r2SCAN meta-GGA gives an Y$_6$Ru$_2$In(100) slab (No. 71) (top layer Y, then Y and Y$_2$Ru$_2$In) a surface formation energy of 1.0 J/m^2.

r2SCAN meta-GGA predicts that Sc$_4$Pt$_3$ (No. 148) has a reflectance trough wavelength of 410 nm and a dip reflectivity R$_{dip}$ of 35 %.

r2SCAN meta-GGA gives an Y$_2$Rh$_3$Ga$_5$(130) slab (No. 72) a surface formation energy of 1.6 J/m^2.

r2SCAN meta-GGA predicts that Sr$_2$Mg$_{12}$Pd$_7$ (No. 174) has an enthalpy of formation of -0.5 eV atom⁻¹.

HSE06 hybrid DFT gives the vacancy–tin complex ($\mathrm{V_{Si}}$–$\mathrm{Sn_{Ge}}$) in zinc-blende SiGe (ordered alloy) (remark: shallow levels aren't counted) a most positive stable charge state of 1 e and a minimum stable defect charge q of -2 e.

r2SCAN+rVV10 with HSE06 band edges gives F-43m ScPdSb(100) on Fm-3m MgO(100) a VBO (ScPdSb − MgO) of 3.43 eV and a CBO (ScPdSb − MgO) of -2.87 eV.

r2SCAN meta-GGA predicts that V2GaC (P63/mmc) has an Im ε$_{inter}$ at ħω = 0.5 eV of 40, an Im ε$_{inter}$ at ħω = 0.75 eV of 26, an Im ε$_{inter}$ at ħω = 1 eV of 28, an Im ε$_{inter}$ at ħω = 1.25 eV of 18, an Im ε$_{inter}$ at ħω = 1.5 eV of 16 and an Im ε$_{inter}$ at ħω = 2 eV of 18.

r2SCAN meta-GGA gives Mg12PtIn3 (P4/mmm) an avg. Bader charge (Mg) of 1.22 e, an avg. Bader charge (Pt) of -5.11 e and an avg. Bader charge (In) of -3.17 e.

r2SCAN meta-GGA gives ZrSiAs (No. 62) a main component V$_{zz}$ of the EFG tensor at As of -9.62 ×10²¹ V/m², an electric field gradient asymmetry η at the arsenic nucleus of 0.82, an As quadrupolar coupling constant C$_Q$ (absolute value) of 72.4 MHz and a highest zero-field quadrupole resonance frequency of the As nuclei of 40.0 MHz.

optPBE-vdW predicts that Pt$_2$RhAl (No. 123) has a lowest zone-center optical phonon frequency (negative if imaginary) of 84.60 1/cm.

HSE06 hybrid DFT predicts that C$_{10}$H$_{13}$NO$_3$ (No. 2) has a calculated energy band gap of 3.4 eV.

r2SCAN meta-GGA gives a Hf$_3$Zn$_4$Ga$_4$(121) slab (No. 71) a work function Φ of 4.3 eV.

r2SCAN meta-GGA gives CaY2ZrO6 (R3) (at 600 K) a κ$_{ph}$ of 4.5 W/m-K, a κ$_L$ (isotopically pure) of 4.5 W/m-K, a lattice thermal conductivity κ$_L$ for 100 nm grains of 3.2 W/m-K, a lattice thermal diffusivity α$_L$ of 1.6 mm²/s, an isochoric volumetric heat capacity of 2.78 MJ/(m³ K) and an anharmonic phonon line width in % of frequency (heat-capacity-weighted average) of 4.0.

r2SCAN+rVV10 gives a LiCd$_2$GaS$_4$(101) slab (No. 121) a surface formation energy of 0.7 J/m^2.

r2SCAN meta-GGA predicts that ScZn4Ga (P6/mmm) has a cell volume per atom of 16 Å³ per atom.

r2SCAN+U and HSE06 gives V2OF5 (P1) (remark: signs depend on the cell's orientation) a piezoelectric stress constant (e$_{31}$) of -0.14 C/m², a piezoelectric stress constant (e$_{32}$) of -0.09 C/m², a piezoelectric stress constant (e$_{33}$) of -0.11 C/m², a piezoelectric stress constant (e$_{34}$) of -0.12 C/m², a piezoelectric stress constant (e$_{35}$) of 0.11 C/m² and a piezoelectric stress constant (e$_{36}$) of 0.16 C/m².